Calculated properties

Task: estimate the DFT (LDA) result for Nb2CoAl3 in Cmmm.
Answer: total magnetic moment 0.00 μB per formula unit

Q: What does DFT (r2SCAN) give for Ni2CoIn2 in P-3m1 (remark: another spin order may be lower)?
A: The total magnetic moment is 2.68 μB per formula unit.

Q: What does r²SCAN+rVV10 give for AlBa3As3 in Cmce, no. 64?
A: The total magnetic moment is 0.00 μB per formula unit.

Task: estimate the HSEsol result for Mg3Zn12SnTe16 in I-4m2.
Answer: total magnetic moment 0.00 μB per formula unit

Q: What does DFT (PBEsol) give for Ni6CoPt in P-6m2?
A: The total magnetic moment is 5.93 μB per formula unit.

Q: What does r²SCAN+U give for CrCd2LiF8 in Cmmm, no. 65?
A: The total magnetic moment is 3.0 μB per formula unit.

Task: estimate the DFT (r2SCAN) result for Ba3LaCr2O8 in Amm2 (remark: another spin order may be lower).
Answer: total magnetic moment 0.99 μB per formula unit

Task: estimate the r²SCAN+rVV10 result for PtNaKTe2 in Cmc21, no. 36.
Answer: total magnetic moment 0.00 μB per formula unit

Q: What does DFT (PBEsol) give for Pd2YSi in Pnma, no. 62?
A: The total magnetic moment is 0.00 μB per formula unit.

Q: What does DFT (LDA) give for CoMnB2 in Pmn21, no. 31 (remark: other calculations of this phase find no net moment)?
A: The total magnetic moment is 1.81 μB per formula unit.

Task: estimate the DFT (r2SCAN) result for AlInAs2 in Pna21, no. 33.
Answer: total magnetic moment 0.00 μB per formula unit

Task: estimate the r²SCAN+rVV10 result for Hf2TaSe6 in P-31m.
Answer: total magnetic moment 0.00 μB per formula unit